DFT results

At the DFT (r2SCAN) level, Fr2AmO2F4 in C2/m, no. 12 shows an unsigned on-site spin magnetic moment (Am, w/ SOC) of 2.45 Bohr magnetons, an unsigned on-site spin magnetic moment (O, w/ SOC) of 0.15 Bohr magnetons and a total spin mag. moment incl. SO coupling of 2.87 μB per formula unit.